Calculated properties

Calculations on Te2SO7(110) (Pmn21) contacted by Sn(100) (I41/amd) with r2SCAN+rVV10 with HSE06 band edges (remark: this method failed a lab check: a barrier's change between two metals on one substrate) yield a Schottky barrier height for electrons of 1.85 eV and a Schottky barrier height for holes of 2.98 eV.
With r2SCAN with HSE06 band edges, we obtain for Cd/c-BN(110) (remark: this method failed its lab check) a Schottky barrier height for electrons of 1.57 eV and a Schottky barrier height for holes of 4.21 eV.
Calculations on the amorphous Si0.6B0.4O0.72N0.72/4H-SiC heterojunction with r2SCAN with hybrid band edges (remark: a learned potential made the glass; this method failed a lab check: barrier for electrons) yield an electron tunneling barrier of 2.996 eV.
With r2SCAN with hybrid band edges, we obtain for amorphous Hf0.5Mg0.5O0.91N0.39 on InGaAs2 (remark: a learned potential made the glass; this method failed its lab check) an electron tunneling barrier of 2.397 eV and a hole tunneling barrier of 1.441 eV.